Calculations on Sc5Co4Cu in P4/mmm with PET-OMat-S (machine-learned potential) yield a volume of the conventional unit cell of 156.2 Å³, a number of atoms in the cell of 10 and a volume per atom of 15.62 Å³.

With r2SCAN+rVV10, we obtain for Cs3W2Br9 in R3m a conventional cell volume (hexagonal axes) of 1360 Å³, a number of atoms in the cell of 42 and a volume per atom of 32.38 Å³.

Calculations on seleninyl fluoride (SeOF2) in P2_1/m with HSE06+D3 (remark: doubtful: two programs disagree under rev-vdW-DF2) yield a conventional cell volume (8 atoms) of 136.9 Å³ and a volume per atom of 17.11 Å³.

With DFT (LDA), we obtain for SnIn2Se4 in R-3m a unit cell volume (hexagonal axes, 21 atoms) of 516.1 Å³ and a volume per atom of 24.58 Å³.

Calculations on V9Ga2Sn in Pmmm with DFT (PBE) yield a unit cell volume (24 atoms) of 342.2 Å³ and a volume per atom of 14.26 Å³.

Calculations on CaCo2B6 in Immm with DFT (r2SCAN) yield a cell volume V (Z = 2) of 157.7 Å³ and a volume per atom of 8.760 Å³.

Calculations on InBNSb in P3m1 with DFT (r2SCAN) yield a conventional cell volume of 69.59 Å³ and a number of formula units Z of 1.

Calculations on ZnAlON in Pna21 with DFT (r2SCAN) yield a conventional cell volume (Z = 4) of 177.1 Å³ and a volume per atom of 11.07 Å³.